| Compound | Space group | Case | Functional | Remark | Result |
|---|---|---|---|---|---|
| Mg₂CdZn₂O₅ | R3̄m, #166 | +1.5% strain along [11̄00], no Poisson relaxation | r2SCAN | - | E_strain 1.883 meV/atom; σ_uniaxial (tensile > 0) 4.138 GPa |
| Ba2Zn3Sn | Fmmm | - | r2SCAN | metallic, and in good metals electrons carry most of the heat | ratio of bulk to shear moduli (K/G) 1.78; longitudinal speed of sound 3.38 km s⁻¹; speed of sound (transverse waves) 1.91 km s⁻¹; average sound speed v_avg 2.13 km s⁻¹; Debye temperature T_D 204 K; minimum lattice thermal conductivity κ_min 0.41 W/(m K) |
| Cs2HfClBr5 | I4mm | - | r2SCAN | doubtful | electron effective mass 1.59 mₑ |
| LiAlSnSiN₄ | P2₁/c, #14 | - | r2SCAN | - | E_form -0.96 eV/atom |
| MgGaSnS4 | Imma | - | r2SCAN | - | n(S 3p) per atom summed over filled states 4.8; occupied S 3p band centre relative to E_F -3.84 eV |
| AmCdBi2 | I4/mmm | - | r²SCAN+rVV10 | - | cadmium electric field gradient (V_zz) -2.29 ×10²¹ V/m²; Cd quadrupolar asymmetry parameter η_Q 0.00 |
| La₄Ti₃O₁₂ | R3̄, #148 | - | r2SCAN | - | most intense Raman peak 695 cm⁻¹; area % of the strongest Raman peak 24; scattering efficiency per unit path length and solid angle of the strongest Raman peak 450 ×10⁻⁹ per cm per sr; Raman scattering efficiency integrated over the whole spectrum 1900 ×10⁻⁹ per cm per sr; mean ε_∞ 5.50 |
| ZrSnSe₂ | R3̄m, #166 | - | r²SCAN+rVV10 | - | density of states at the Fermi level with spin-orbit coupling 0.49 per eV per atom |
| Bi6O8S | R-3 | at 2.5 GPa | PBEsol | doubtful | maximum first-shell bond length around bismuth 2.483 angstrom |
| AcVAsO6 | P312 | - | HSE06 | - | theoretical energy gap 3.07 eV |
| C₇H₈N₂O₂ | P1̄, #2 | - | HSE06 | - | theoretical energy gap 3.33 eV |
| MoNi₃ | R3̄m, #166 | - | r2SCAN | - | net magnetic moment μ 0.43 μB per atom |
| Ca2MoO4F | C2/m | - | r²SCAN+U | - | hole effective mass along b 1.6 mₑ; effective hole mass parallel to a 9.8 mₑ |
| Ti₂MoCr | C2/m, #12 | - | r2SCAN | - | atomic volume 15.6 Å^3/atom |
| Sr₂CaO₃ | P3̄m1, #164 | - | r2SCAN | - | temperature derivative of the conduction band minimum energy at 300 K without thermal expansion -0.06 meV/K; CBM ZPR (fixed lattice) -133 meV; conduction band edge shift at 300 K (fixed lattice) -133 meV |
| NiCoSe₂ | R3̄m, #166 | - | PBEsol+SOC | - | net magnetic moment μ 0.15 μB per atom |